First-principles data

When ScFe₂Co₃ (No. 191) is calculated with r²SCAN, the volume of the unit cell (6 atoms) is 80.34 Å³ and the volume per atom is 13.39 Å³.

We ran PET-MAD-S 1.6 (machine-learned potential) on Hf₃V₂W₄ (No. 71) and found that its volume of the conventional unit cell is 308.8 Å³, its number of formula units Z is 2 and its volume per atom is 17.16 Å³.

When A15 Nb₃Ir is calculated with GGA-PBEsol, the unit cell volume is 133.7 Å³, the number of formula units Z is 2 and the volume per atom is 16.71 Å³.

We ran r²SCAN on CoNi₂Al₄ (No. 123) and found that its unit-cell volume (Z = 1) is 91.49 Å³.